monoclinic Y4Al4O11 in Pm, monoclinic, holes / HSE06+SOC / thermoelectric power (TEP) at room temperature with doping of 1e+18 per cubic centimetre: 513 μV/K / thermoelectric power (TEP) at room temperature with doping of 1e+19 per cubic centimetre: 318 μV/K / thermoelectric power (TEP) at room temperature with doping of 1e+20 per cubic centimetre: 144 μV/K / thermoelectric power (TEP) at room temperature with doping of 1e+21 per cubic centimetre: 34 μV/K
orthorhombic MgZnSe2 in Pna21, orthorhombic, electrons / r²SCAN+SOC / thermoelectric power (TEP) at room temperature with doping of 1e+18 per cubic centimetre: -277 μV/K / thermoelectric power (TEP) at room temperature with doping of 1e+19 per cubic centimetre: -109 μV/K / thermoelectric power (TEP) at room temperature with doping of 1e+20 per cubic centimetre: -28 μV/K
scheelite-type hafnium germanate, holes / HSE06+SOC / thermoelectric power (TEP) at room temperature with doping of 1e+18 per cubic centimetre: 750 μV/K / thermoelectric power (TEP) at room temperature with doping of 1e+19 per cubic centimetre: 552 μV/K / thermoelectric power (TEP) at room temperature with doping of 1e+20 per cubic centimetre: 355 μV/K / thermoelectric power (TEP) at room temperature with doping of 1e+21 per cubic centimetre: 173 μV/K
monoclinic SnGe4O9 in C2, monoclinic, electrons / HSE06+SOC / thermoelectric power (TEP) at room temperature with doping of 1e+18 per cubic centimetre: -608 μV/K / thermoelectric power (TEP) at room temperature with doping of 1e+19 per cubic centimetre: -413 μV/K / thermoelectric power (TEP) at room temperature with doping of 1e+20 per cubic centimetre: -240 μV/K / thermoelectric power (TEP) at room temperature with doping of 1e+21 per cubic centimetre: -108 μV/K
trigonal Ba3ZrTi2O9 in P-3m1, trigonal, electrons / HSE06+SOC / thermoelectric power (TEP) at room temperature with doping of 1e+18 per cubic centimetre: -599 μV/K / thermoelectric power (TEP) at room temperature with doping of 1e+19 per cubic centimetre: -402 μV/K / thermoelectric power (TEP) at room temperature with doping of 1e+20 per cubic centimetre: -215 μV/K / thermoelectric power (TEP) at room temperature with doping of 1e+21 per cubic centimetre: -79 μV/K
NbNiTe5 in Cmcm, holes / r²SCAN+SOC (remark: The undoped crystal's own electrons and holes change the coefficient by 10 μV/K or more up to 10²¹ per cm³ at 300 K, up to 10²¹ at 600 K and up to 10²¹ at 900 K, and the second set's often at heavier doping and lower temperature too. Those values, of which some even have their sign reversed, hang on the overlap, and on giving electrons and holes the same relaxation time. r2SCAN can close a real gap. HSE06 gives these bands no gap) / thermoelectric power (TEP) at room temperature with doping of 1e+18 per cubic centimetre: 0 μV/K / thermoelectric power (TEP) at room temperature with doping of 1e+19 per cubic centimetre: 0 μV/K / thermoelectric power (TEP) at room temperature with doping of 1e+20 per cubic centimetre: -1 μV/K / thermoelectric power (TEP) at room temperature with doping of 1e+21 per cubic centimetre: -1 μV/K
triclinic Ca2ZrTiGe2O10 in P-1, triclinic, electrons / r²SCAN+SOC / thermoelectric power (TEP) at room temperature with doping of 1e+18 per cubic centimetre: -708 μV/K / thermoelectric power (TEP) at room temperature with doping of 1e+19 per cubic centimetre: -510 μV/K / thermoelectric power (TEP) at room temperature with doping of 1e+20 per cubic centimetre: -314 μV/K / thermoelectric power (TEP) at room temperature with doping of 1e+21 per cubic centimetre: -126 μV/K
beta-bismuth(III) oxide, holes / HSE06+SOC / thermoelectric power (TEP) at room temperature with doping of 1e+18 per cubic centimetre: 702 μV/K / thermoelectric power (TEP) at room temperature with doping of 1e+19 per cubic centimetre: 504 μV/K / thermoelectric power (TEP) at room temperature with doping of 1e+20 per cubic centimetre: 311 μV/K / thermoelectric power (TEP) at room temperature with doping of 1e+21 per cubic centimetre: 154 μV/K
Ca2LaSbO6 in P21/c, electrons / r²SCAN+SOC / thermoelectric power (TEP) at room temperature with doping of 1e+18 per cubic centimetre: -480 μV/K / thermoelectric power (TEP) at room temperature with doping of 1e+19 per cubic centimetre: -286 μV/K / thermoelectric power (TEP) at room temperature with doping of 1e+20 per cubic centimetre: -117 μV/K / thermoelectric power (TEP) at room temperature with doping of 1e+21 per cubic centimetre: -70 μV/K
3R-MoSeS in R3m, electrons / r²SCAN+SOC (remark: The undoped crystal's own electrons and holes change the coefficient by 10 μV/K or more up to 10¹⁸ per cm³ at 900 K, and the second set's often at heavier doping and lower temperature too. Those values hang on the gap, and on giving electrons and holes the same relaxation time. r2SCAN usually makes a gap too narrow. HSE06 gives these bands a gap of 1.34 eV) / thermoelectric power (TEP) at room temperature with doping of 1e+18 per cubic centimetre: -611 μV/K / thermoelectric power (TEP) at room temperature with doping of 1e+19 per cubic centimetre: -415 μV/K / thermoelectric power (TEP) at room temperature with doping of 1e+20 per cubic centimetre: -236 μV/K / thermoelectric power (TEP) at room temperature with doping of 1e+21 per cubic centimetre: -94 μV/K
cubic CaPb3 in Pm-3m, cubic, electrons / HSE06+SOC / thermoelectric power (TEP) at room temperature with doping of 1e+18 per cubic centimetre: -13 μV/K / thermoelectric power (TEP) at room temperature with doping of 1e+19 per cubic centimetre: -13 μV/K / thermoelectric power (TEP) at room temperature with doping of 1e+20 per cubic centimetre: -14 μV/K / thermoelectric power (TEP) at room temperature with doping of 1e+21 per cubic centimetre: -33 μV/K
tetragonal Mg2HgZnSe4 in I-42m, tetragonal, electrons / r²SCAN+SOC / thermoelectric power (TEP) at room temperature with doping of 1e+18 per cubic centimetre: -259 μV/K / thermoelectric power (TEP) at room temperature with doping of 1e+19 per cubic centimetre: -98 μV/K / thermoelectric power (TEP) at room temperature with doping of 1e+20 per cubic centimetre: -27 μV/K